We ran r2SCAN meta-GGA on orthorhombic Na2InPuF8 in Pmmm, orthorhombic and found that its magnetic moment at the Pu site is 4.44 μB.
When CaW2Al4 in I4/mmm is calculated with r2SCAN meta-GGA, the elastic stiffness constant C11 is 245 GPa, the elastic stiffness constant C12 is 89.5 GPa, the elastic stiffness constant C13 is 62.7 GPa, the elastic stiffness constant C33 is 322 GPa, the elastic stiffness constant C44 is 85.0 GPa and the elastic stiffness constant C66 is 114 GPa.
When monoclinic LiScGe2O6 in P21/c, monoclinic is calculated with r2SCAN meta-GGA (remark: without LO-TO splitting), the ω_max(Γ) is 939 cm-1.
When Ge3Sb4O12 in I-43d is calculated with r2SCAN meta-GGA, the energy separation ΔE to the next valence band is 0.00 eV.
When electrons in Ga3AlO6 in R-3 is calculated with HSE06+SOC, the maximum PF/τ at 300 K is 2.3 ×10¹⁰ W/(m K² s), the maximum PF/τ at 600 K is 6.3 ×10¹⁰ W/(m K² s) and the maximum PF/τ at 900 K is 11 ×10¹⁰ W/(m K² s).
When Pmmn Cu3Ge(100) on Fd-3m YNi2(111) is calculated with r2SCAN+rVV10, the interfacial work of separation is 3.05 J/m2 and the shortest nearest-neighbour distance across the interface is 2.38 Å.
When triclinic NiV3O8 in P1, triclinic (at a temperature of 600 K) is calculated with r2SCAN+U, the lattice thermal conductivity along the a axis is 3.1 W/m·K, the lattice thermal conductivity κl in the b direction is 2.6 W/m·K and the κL along c is 2.7 W/m·K.
We ran r2SCAN shifted to the HSE06 gap+SOC on K4TlI5 in I4/m and found that its refractive index at 589 nm (E ⊥ c) is 1.93 and its n (E ∥ c, λ = 589 nm) is 1.98.
When LiVF3 in R3c is calculated with HSE06 hybrid DFT, the computed VBM–CBM gap is 3.8 eV.
When cubic Ta4CN3 in Pm-3m, cubic is calculated with r2SCAN meta-GGA, the ωp is 9.66 eV, the Fermi-surface rms average of vF is 9.87 ×10⁵ m/s and the ρ0λ product is 5.41 ×10⁻¹⁶ Ω m².
When a neutral B interstitial in Zr3RhCu2Al3 in P31m (27-atom cell) is calculated with mTASK, the DOS near EF (about ±0.4 eV) is 0.510 states/eV per atom.
We ran TASK on monoclinic BaPtP6 in C2/m, monoclinic and found that its orientationally averaged effective hole mass (harmonic average) is 0.265 m0.